HSE06 gives CoCrO(AsO4) (C2/c, #15) a site magnetic moment (max.) of 2.64 Bohr magnetons, a saturation magnetic polarisation J_s of 0.00 T and an E(lowest non-FM order) − E(FM) of -11 meV per magnetic atom.
r2SCAN+U predicts that NiCoAl2O6 (nickel cobalt aluminum oxide) (R3, #146) has a shear modulus G of 129 GPa and a Young's modulus of 326 GPa.
PBEsol predicts that half-Heusler ScPtSb (F-43m) has a volume per atom of 21.0 A^3/atom.
r2SCAN+U gives Cr2VO6 (chromium vanadium oxide) (C2/m, #12) a magnetization M of 0.56 Bohr magnetons per atom.